Calculated properties

ZrRhNaO$_4$ (Imma), rhodium antisite on the zirconium site (Rh$_\text{Zr}$); r2SCAN with HSE06 band edges (remark: further charges may be stable; Its formation energy is below zero at every Fermi level, so either the crystal takes up this defect in bulk, or a competing phase that would limit it isn't listed); Franck–Condon shift for electron capture at charge 0: 0.41 eV; mean phonon energy E$_{ph}$ for capture of an electron by the 0 charge state: 65 meV; Huang–Rhys factor S (lower bound, electron capture, q = 0): 6.3
Al$_4$C$_2$SeS (I$\bar{4}$), magnesium at the aluminum position (Mg$_\text{Al}$); r2SCAN with HSE06 band edges; Franck–Condon shift for electron capture at charge 0: 0.29 eV; mean phonon energy E$_{ph}$ for capture of an electron by the 0 charge state: 55 meV; Huang–Rhys factor S (lower bound, electron capture, q = 0): 5.3
Ti$_4$BaO$_9$ (Pmmn), missing oxygen atom (v$_\text{O}$), Wyckoff position 4e at (0.25, 0.6, 0.94); HSE06 (remark: further charges may be stable); Franck-Condon shift d$_{FC}$ for capture of a hole by a center of charge +1: 1.19 eV; average phonon energy for hole capture in charge state +1: 82 meV; HR factor S, lower limit (h⁺ capture, charge state +1): 14.6; PL band maximum ħω_max for radiative capture of a VBM hole in charge state +1: 2.53 eV; free-to-bound emission linewidth at room temperature (hole capture in charge state +1): 0.77 eV
Co$_3$YO$_6$ (C2/m), missing cobalt atom (v$_\text{Co}$), crystallographic site 2d, (x, y, z) = (0, 0.5, 0.5); r2SCAN with HSE06 band edges (remark: further charges may be stable); Franck–Condon shift for electron capture at charge 0: 0.24 eV; mean phonon energy E$_{ph}$ for capture of an electron by the 0 charge state: 66 meV; Huang–Rhys factor S (lower bound, electron capture, q = 0): 3.7